With r²SCAN, we obtain for PdAu2Sn2Sb2 (C2/m) an interband ε2 (3 eV) of 10 and an interband ε2 (5 eV) of 4.5. Calculations on NbCoGa5 (P4/mmm) with r²SCAN yield an interband ε2 (0.5 eV) of 47, an interband ε2 (0.75 eV) of 27, an interband ε2 (1 eV) of 17, an interband ε2 (1.25 eV) of 19, an interband ε2 (1.5 eV) of 18 and an interband ε2 (2 eV) of 18. Calculations on Y4SbTe3 (I4/mmm) with r2SCAN+rVV10 yield an interband ε2 (0.5 eV) of 16, an interband ε2 (0.75 eV) of 3.6, an interband ε2 (1 eV) of 1.9, an interband ε2 (1.25 eV) of 1.4, an interband ε2 (1.5 eV) of 1.5 and an interband ε2 (2 eV) of 2.5. Calculations on Ag3Au12In (P-6m2) with r²SCAN yield an interband ε2 (3 eV) of 6.5 and an interband ε2 (5 eV) of 4.2. With r²SCAN, we obtain for RhCu3Al6 (Pnnm) an interband ε2 (0.5 eV) of 60, an interband ε2 (0.75 eV) of 35, an interband ε2 (1 eV) of 23, an interband ε2 (1.25 eV) of 22, an interband ε2 (1.5 eV) of 21 and an interband ε2 (2 eV) of 24. With r²SCAN, we obtain for Ru2Zn3Sn2 (Pnma) an interband ε2 (3 eV) of 14 and an interband ε2 (5 eV) of 14. With r²SCAN, we obtain for Sc3NbNi8 (R3m) an interband ε2 (3 eV) of 15 and an interband ε2 (5 eV) of 7.5. With r2SCAN+rVV10, we obtain for SrCuBi2 (I4/mmm) an interband ε2 (0.5 eV) of 46, an interband ε2 (0.75 eV) of 37, an interband ε2 (1 eV) of 15, an interband ε2 (1.25 eV) of 5.3, an interband ε2 (1.5 eV) of 3.2 and an interband ε2 (2 eV) of 3.3. Calculations on Sc2PdAu (P4/mmm) with r²SCAN yield an interband ε2 (3 eV) of 5.9 and an interband ε2 (5 eV) of 12. Calculations on RhIrPt (P4/nmm) with r²SCAN yield an interband ε2 (0.5 eV) of 212, an interband ε2 (0.75 eV) of 112, an interband ε2 (1 eV) of 63, an interband ε2 (1.25 eV) of 45, an interband ε2 (1.5 eV) of 37 and an interband ε2 (2 eV) of 28. With r²SCAN, we obtain for Ca3Au2Si3 (Cmcm) an interband ε2 (0.5 eV) of 22, an interband ε2 (0.75 eV) of 17, an interband ε2 (1 eV) of 16, an interband ε2 (1.25 eV) of 18, an interband ε2 (1.5 eV) of 14 and an interband ε2 (2 eV) of 16. Calculations on La2MgIr4As3 (P-4m2) with r²SCAN yield an interband ε2 (3 eV) of 15 and an interband ε2 (5 eV) of 9.2.